First-principles data

crystal  symmetry  case  method  result
Au2Ag5Al  Pbam  neutral Al-on-Ag antisite (site 1 of 3), 32-atom cell  DFT (r2SCAN)  mean outward relaxation of the nearest neighbours around the defect -0.028 Å; maximum displacement of a host atom from its unrelaxed position 0.094 Å
TiAsTe  Immm  -  r²SCAN+rVV10  density 6.92 g/cm^3; energy above the convex hull of competing phases -14 meV per atom; atomization energy per atom 4.29 eV/atom; density of states at the Fermi level 0.11 per eV per atom
Zr3Ir2Pd  Cmmm  -  DFT (r2SCAN)  zirconium 4d occupation number per atom 3.0; barycentre of the filled part of the Zr 4d band referenced to the Fermi energy -3.06 eV; iridium 5d occupation number per atom 8.0; barycentre of the filled part of the Ir 5d band referenced to the Fermi energy -3.45 eV; palladium 4d occupation number per atom 9.2; barycentre of the filled part of the Pd 4d band referenced to the Fermi energy -3.81 eV
hexagonal Al<sub>13</sub>Au<sub>9</sub>Y<sub>4</sub>  No. 187  -  DFT (r2SCAN)  wavelength at the reflectance minimum 530 nm; reflectance R(λ<sub>dip</sub>) 48 %